compound  symmetry  system  theory  remark  result
LaPtAlO6  P312  T = 600 K  r2SCAN  -  upper cut-off frequency enclosing 50% of the integrated spectral thermal conductivity κ(ω) for 100 nm grains 65 1/cm; upper cut-off frequency enclosing 90% of the integrated spectral thermal conductivity κ(ω) for 100 nm grains 216 1/cm
SrIr2Ga2  P4/nmm  -  r2SCAN  -  real part ε_1 of the complex permittivity for 633 nm light -2.2; imaginary part of the dielectric constant at a wavelength of 633 nm 24
Pd3Zn  Pmmn  -  r2SCAN  -  Pd 4d orbital occupancy per atom 9.5; barycentre of the filled part of the Pd 4d band referenced to the Fermi energy -2.56 eV; Zn 3d orbital occupancy per atom 10; barycentre of the filled part of the Zn 3d band referenced to the Fermi energy -7.00 eV
a-SiO2–La2O3–Y2O3–Sc2O3 (81.7 mol% SiO2, 7.7 mol% La2O3, 7.1 mol% Y2O3, 3.6 mol% Sc2O3)  -  -  HSE06  a learned potential made the glass  calculated bandgap energy with band tails included 5.791 eV
Cu2HgGeS4 (110) (I-42m)/RbLaSe2 (10-14) (R-3m) heterostructure  -  -  r2SCAN+rVV10 with HSE06 band edges  -  ΔE_v (film relative to the substrate) 0.284 eV; ΔE_c (film relative to the substrate) -1.50 eV
alpha-MnMoO4  -  -  r2SCAN+U  -  splitting between the top valence band and the next same-spin band 0.06 eV
Cu5ZnSe  P4/mmm  -  SevenNet-l3i5 (machine-learned potential)  -  formation enthalpy -0.04 eV per atom
P-3m1 PtSe2(0001) on R-3m SrNiF6(11-20)  -  -  r2SCAN+rVV10  this method failed a lab check: work of separation  work of separation (WoS) 0.415 J/m2
LaRh (010) (Cmcm)/NaCl (100) (Fm-3m), lattice match 2  -  -  r2SCAN+rVV10  -  shortest interfacial contact distance 3.11 angstrom; interface dipole 0.807 eV
In2S3  R-3c  electron transport  HSE06+SOC  -  Seebeck coefficient (1e+18 cm⁻³ doping, 300 K) -215 uV/K; Seebeck coefficient (1e+19 cm⁻³ doping, 300 K) -71 uV/K
SrF3  Cmcm  -  r2SCAN shifted to the HSE06 gap  -  refractive index n_a at 589 nm 1.47; n_b(589 nm) 2.38; refractive index at 589 nm for light polarized along c 1.87
Pd4S  P-421c  -  r2SCAN  -  percent change in lattice parameter a per 1% change in volume 0.30; Δc/c (%) per 1% ΔV/V 0.39
YMn3Ga9  C2/m  -1.5% uniaxial strain parallel to [001]  PBEsol  -  a-axis length 5.091 angstrom; lattice constant b 12.56 angstrom; c lattice constant 6.522 angstrom; density 7.514 g/cm³; mean nearest-neighbor separation 2.549 angstrom; minimum distance from Mn to its nearest neighbors 2.498 angstrom
Rb2KMnO4  Imm2  -  r2SCAN+U  -  Rb 4p orbital occupancy per atom 6.0; centroid of the occupied Rb 4p PDOS (E_VBM = 0) -10.71 eV; K 3p orbital occupancy per atom 5.9; centroid of the occupied K 3p PDOS (E_VBM = 0) -13.66 eV; Mn 3d orbital occupancy per atom 4.8; centroid of the occupied Mn 3d PDOS (E_VBM = 0) -4.33 eV
ScMg2In4  Cmmm  -  r2SCAN  -  scandium 3d density of states at the Fermi energy per eV per scandium atom 0.80; indium 5s density of states at the Fermi energy per eV per indium atom 0.057; indium 5p density of states at the Fermi energy per eV per indium atom 0.34
Ba2RhCu2  R-3m  -  r2SCAN+SOC  -  calculated electronic band gap 0.00 eV
ZnIn5  C2/m  -  r2SCAN  -  zinc 3d density of states at the Fermi energy per eV per zinc atom 0.006; indium 5s density of states at the Fermi energy per eV per indium atom 0.13; indium 5p density of states at the Fermi energy per eV per indium atom 0.32
Cu2GaSnTe4  I-42m  -  r2SCAN+rVV10  -  absorptive part of the interband relative permittivity at 0.5 eV 0.13; absorptive part of the interband relative permittivity at 0.75 eV 1.7; absorptive part of the interband relative permittivity at 1 eV 5.5; absorptive part of the interband relative permittivity at 1.25 eV 11; absorptive part of the interband relative permittivity at 1.5 eV 4.7; absorptive part of the interband relative permittivity at 2 eV 8.2
CsNaMnCl4  P21/m  -  r2SCAN+U+rVV10  -  avg. Bader charge (Cs) 0.88 e; avg. Bader charge (Na) 0.89 e; avg. Bader charge (Mn) 1.38 e; avg. Bader charge (Cl) -0.79 e
KNaCuS2  Cmc21  -  PET-OMAD-S (machine-learned potential)  -  V/N 21.5 Å³/atom
TaRhPt2  I4/mmm  -  r2SCAN  -  Ta 5d orbital occupancy per atom 3.8; barycentre of the filled part of the Ta 5d band referenced to the Fermi energy -3.58 eV; Rh 4d orbital occupancy per atom 8.3; barycentre of the filled part of the Rh 4d band referenced to the Fermi energy -2.72 eV; Pt 5d orbital occupancy per atom 8.8; barycentre of the filled part of the Pt 5d band referenced to the Fermi energy -4.01 eV
C5H6N2OS  P21/c  -  r2SCAN+rVV10  -  average Bader volume per C atom 8.3 Å3; average Bader volume per H atom 5.1 Å3; average Bader volume per O atom 17.4 Å3; average Bader volume per N atom 13.0 Å3; average Bader volume per S atom 32.2 Å3
Eu(SH)Br  P63mc  -  r2SCAN+U  -  average spin moment per Eu atom including induced moments 6.98 Bohr magnetons
B2AsP  P-4m2  vacant phosphorus site (VP), growth conditions most conducive to defect formation  r2SCAN with HSE06 band edges  further charges may be stable  defect formation energy of the +1 charge state for E_F at the valence band edge 4.71 eV; defect formation energy of the -1 charge state for E_F at the valence band edge 4.60 eV; defect formation energy of the -2 charge state for E_F at the valence band edge 5.83 eV; defect formation energy of the -3 charge state for E_F at the valence band edge 7.79 eV
ScRuZn5  P4/mmm  +1.2% (001) biaxial strain  HSE06  -  calculated electronic band gap 0.00 eV
Ba2InTaS6  P21/c  -  r2SCAN+rVV10  -  stiffness coefficient c11 97.8 GPa; stiffness coefficient c12 59.2 GPa; stiffness coefficient c13 65.4 GPa; stiffness coefficient c22 103 GPa; stiffness coefficient c23 51.8 GPa; stiffness coefficient c33 117 GPa
Pd3Cu3Al2  Pmmm  -  r2SCAN  -  absorption cross section per particle volume (C_abs/V) for a small sphere immersed in water, 400 to 700 nm 21 μm²/μm³; absorption cross section per particle volume (C_abs/V) for a small sphere immersed in water, 700 to 1350 nm 4.5 μm²/μm³
NbVMn2  Pmma  -  r2SCAN  -  V–Mn nearest-neighbor distance 2.59 angstrom; Nb–Mn nearest-neighbor distance 2.63 angstrom
Sc2MgAl  P4/mmm  -  r2SCAN  -  ρ × λ (worst axis) 19.9 ×10⁻¹⁶ Ω m²
CdC5ONH5Cl2  C2/c  mobile holes (h⁺)  r2SCAN+SOC  -  maximum PF/τ at 300 K 9.4 ×10¹⁰ W/(m K² s); maximum PF/τ at 600 K 12 ×10¹⁰ W/(m K² s); maximum PF/τ at 900 K 11 ×10¹⁰ W/(m K² s)
PtPS  Pbcn  -  rev-vdW-DF2  -  formation enthalpy -0.53 eV per atom
chalcopyrite ZnGeP2  I-42d  -  r2SCAN  signs depend on the cell's orientation  ionic part of the EO coefficient r63 0.42 pm/V; ionic part of the EO coefficient r41 0.36 pm/V